Simulation summary

[r2SCAN + SOC] ZrHfBa2Se6 in Fm-3m, cubic: CB spin-splitting coefficient α = 0.00 eV Å